{"formula": "Nb4Ga4BiSb3", "sg": "I4mm", "xc": "GGA-PBEsol", "volume of the conventional unit cell [Å³]": 458.7, "number of atoms in the cell": 24}
{"formula": "CuCoI3", "sg": "P63", "xc": "r²SCAN+U+rVV10", "volume of the conventional unit cell (10 atoms) [Å³]": 305.0}
{"formula": "KCaAg10", "sg": "P6/mmm", "xc": "r2SCAN meta-GGA", "volume of the conventional unit cell [Å³]": 254.9, "number of formula units Z": 1, "volume per atom [Å³]": 21.24}
{"formula": "Ca3MgB8O16", "sg": "P21", "xc": "r2SCAN meta-GGA", "volume of the conventional unit cell [Å³]": 485.5, "number of formula units Z": 2, "volume per atom [Å³]": 8.670}